DFT results

Crystal	Space group	System	Functional	Remark	Result	expt.
BaTiO3/SrTiO3 on SrTiO3(001)	-	-	a dielectric-dependent hybrid+SOC	-	valence band step from SrTiO3 to BaTiO3 0.0691 eV; calculated band gap of BaTiO3 3.20 eV; calculated band gap of SrTiO3 3.45 eV	the interface of SrTiO3 with BaTiO3: valence band offset 0 eV (in size)
tetragonal Cu2V	I4/mmm	-	DFT (r2SCAN)	-	calculated band gap E_g 0.00 eV	-
amorphous lanthanum aluminum oxide (Al/(La+Al) = 0.15)	-	-	r2SCAN+rVV10	a learned potential made the glass	mean Born effective charge of aluminum 2.60 e; mean Born effective charge of lanthanum 4.01 e; mean Born effective charge of oxygen -2.53 e	-
orthorhombic Ca3SnTe4	Cmmm	-	hybrid DFT (HSE06)	-	calculated band gap E_g 2.26 eV	-
SiTe	Cmc21	at 600 K	r2SCAN+rVV10	-	lattice thermal conductivity κ_L 4.4 W/(m K); k_L (no isotope scattering) 4.5 W/(m K); lattice thermal conductivity including grain-boundary scattering (100 nm grains) 3.5 W/(m K); lattice thermal diffusivity α_L 3.1 mm²/s; heat capacity at constant volume (C_v) 1.40 MJ/(m³ K); heat-capacity-weighted phonon–phonon linewidth in per cent of frequency 1.8	-
orthorhombic CoPd4RuSi3	Amm2	-	DFT (PBEsol)	-	volume 13.3 A^3/atom	-
Ba3PdP	P21/c	-	r2SCAN+rVV10	-	Ba-5d N(E_F) per eV per Ba atom 0.41; Pd-4d N(E_F) per eV per Pd atom 0.049; P-3p N(E_F) per eV per P atom 0.18	-
tetragonal HfInRu2	P4/mmm	-	DFT (r2SCAN)	-	average imaginary part of the interband relative permittivity (800–2500 nm) 15	-
monoclinic Ag2Al4Y3	C2/m	-	DFT (r2SCAN)	-	average net Bader charge per Y atom 1.58 e; average net Bader charge per Ag atom -1.76 e; average net Bader charge per Al atom -0.31 e	-
(110) tetragonal Pt2RuSc3 surface	P4/mmm	7.0 Å thin film	optPBE-vdW	doubtful: it includes the strain energy of another functional's geometry	surface energy γ 1.66 J m⁻²	-
monoclinic N2NiSe2	C2/m	hole transport	HSE06+SOC	-	(PF/τ)_max (300 K) 5.9 ×10¹⁰ W/(m K² s); (PF/τ)_max (600 K) 10 ×10¹⁰ W/(m K² s); (PF/τ)_max (900 K) 12 ×10¹⁰ W/(m K² s)	-
monoclinic IrNb2RhSn2	Pm	-	DFT (r2SCAN)	-	d_NN(Rh–Sn) 2.66 Å; d_NN(Nb–Ir) 2.67 Å; d_NN(Nb–Rh) 2.67 Å; d_NN(Ir–Sn) 2.68 Å	-
rhombohedral NiO6Sb2Sr	R3	-	DFT (r2SCAN)	doubtful	directionally averaged hole effective mass (harmonic mean) 5.123 mₑ	-
tetragonal Al2AsGaP2	I-4m2	(001) in-plane biaxial strain of +4.5%	r2SCAN+D3(BJ)	-	strain energy E_s 33.04 meV per atom; average in-plane stress (σ_xx + σ_yy)/2 (tensile > 0) 5.333 GPa	-
oxide argyrodite BrLi6O5P	-	-	SOGGA	-	calculated smallest direct gap 5.274 eV	-
tetragonal Br4I2K2Th	I4/mmm	-	r2SCAN+rVV10	-	m_h (∥ ab) 3.0 mₑ; c-axis hole effective mass 0.70 mₑ	-